Simulation summary

With DFT-r2SCAN, we obtain for Rh₈InGaAl₆ in I4/mmm, tetragonal a cell volume of 438.2 Å³ and a number of formula units Z of 2.

With DFT-r2SCAN, we obtain for Th3Co3Sn4 in I-43d a conventional cell volume of 915.2 Å³, a number of formula units Z of 4 and a volume per atom of 22.88 Å³.

With DFT-r2SCAN, we obtain for Ni14AlSi in P4/mmm a unit cell volume of 170.1 Å³ and a number of atoms in the cell of 16.

Calculations on CrCdSTe in P3m1, trigonal with SevenNet-l3i5 (machine-learned potential) (remark: doubtful: it relaxed to a cell whose proportions differ from the given one's by over 8%) yield a cell volume of 88.14 Å³ and a number of atoms in the cell of 4.

Calculations on Cu₂MgSiO₄ in P3̄m1, trigonal with SevenNet-0 (machine-learned potential) yield a unit-cell volume (Z = 1) of 87.11 Å³.

Calculations on PtRh in R3̄m, rhombohedral with N12 yield a conventional cell volume (hexagonal axes, 6 atoms) of 86.49 Å³.

Calculations on NbMoSe₄ in Pmmn, orthorhombic with rVV10 yield a conventional cell volume (12 atoms) of 264.6 Å³ and a volume per atom of 22.05 Å³.

With SCAN+rVV10, we obtain for MgRhPtAu in Pmmm, orthorhombic a unit cell volume of 59.39 Å³ and a number of formula units Z of 1.

Calculations on Y₄NiMn₃O₁₂ in P1̄, triclinic with r²SCAN+rVV10 yield a unit cell volume (20 atoms) of 218.0 Å³.

With DFT-r2SCAN, we obtain for LuPd2Pt in P4/mmm a unit cell volume (Z = 1) of 66.44 Å³.

With WC, we obtain for Zr3TiO in Pm-3m a volume of the unit cell of 87.47 Å³, a number of formula units Z of 1 and a volume per atom of 17.49 Å³.

Calculations on MgSc3Au2 in P4/mmm with PET-OMat-S (machine-learned potential) yield a unit cell volume of 124.1 Å³, a number of atoms in the cell of 6 and a volume per atom of 20.68 Å³.

Calculations on Fr₅PuO₆ in C2/m, monoclinic with r²SCAN+rVV10 yield a unit-cell volume of 583.4 Å³ and a number of formula units Z of 2.

With DFT-r2SCAN, we obtain for Sc₂GaAl₂ in Amm2, orthorhombic a unit cell volume (Z = 2) of 183.8 Å³ and a volume per atom of 18.38 Å³.

With DFT-PBEsol, we obtain for Sr2Rh3Sb4 in Fmmm a conventional cell volume of 821.1 Å³ and a number of formula units Z of 4.

With PET-OMat-S+D3(BJ) (machine-learned potential), we obtain for InGa₃Te₂Se₂ in P3m1, trigonal a cell volume V (8 atoms) of 226.4 Å³ and a volume per atom of 28.30 Å³.